monoclinic InGa₅P₃SbAs₂ [#6] / PW91 / conventional cell volume (Z = 1): 291.0 Å³
cubic lithium iodide [#225] / GGA-PBE / conventional cell volume (8 atoms): 221.1 Å³
rhombohedral Zn₃MoO₆ [#146] / r²SCAN / conventional cell volume (hexagonal axes, Z = 6): 664.2 Å³ / volume per atom: 11.07 Å³
GeSi2O6 [C222] / GGA-PBE / conventional cell volume: 267.6 Å³ / number of atoms in the cell: 18